Simulation summary

Calculations on vacancy-ordered double perovskite Rb2SnBr6 [Fm-3m] with vdW-DF3-opt2 yield a volume of the unit cell (36 atoms) of 1185 Å³ and a volume per atom of 32.91 Å³.

With DFT (PBEsol), we obtain for tetragonal TaV₃Al₁₂ [P4₂/mnm] a unit-cell volume (64 atoms) of 942.1 Å³.

Calculations on tetragonal LaCoIrSi₂ [I-4m2] with DFT (PBE) yield a unit cell volume of 170.5 Å³ and a number of atoms in the cell of 10.

With DFT (PBE), we obtain for Ti3W2Al11 [P4mm] a unit cell volume (Z = 1) of 248.2 Å³ and a volume per atom of 15.51 Å³.